Calculated properties

CaMn₈S₁₆ in P3̄m1, No. 164 by r2SCAN+rVV10 → formation enthalpy -0.93 eV/atom
SbTeBr in Pnma by r2SCAN+rVV10 → formation enthalpy -0.38 eV/atom
HgCd3S3Te in R3m by DFT-PBEsol → formation enthalpy -0.45 eV/atom
LaSc2NS2 in P-3m1 by DFT-r2SCAN → formation enthalpy -2.08 eV/atom
Sr₂Cu₂HgO₂Se₂ in I4/mmm, No. 139 by DFT (LDA) → formation enthalpy -1.26 eV/atom
ordered Mg₀.₁₂₅Cd₀.₈₇₅Te₂ in P1̄, No. 2 by r2SCAN+rVV10 → formation enthalpy -0.36 eV/atom
NaLaCuH5 in Ama2 by r2SCAN+rVV10 → formation enthalpy -0.39 eV/atom
Na₆O₂ClBr in Cmmm, No. 65 by DFT-PBEsol → formation enthalpy -1.46 eV/atom
Ba₄SrGaAl₅ in P6̄m2, No. 187 by DFT-r2SCAN → formation enthalpy -0.31 eV/atom
calcite-type aluminum orthoborate by DFT-r2SCAN → formation enthalpy -2.96 eV/atom
ordered Hf₀.₅Ti₁.₅Ga in Pmc2₁, No. 26 by DFT-r2SCAN → formation enthalpy -0.41 eV/atom
AgCoPO₄ in I4̄, No. 82 by r2SCAN+U → formation enthalpy -1.75 eV/atom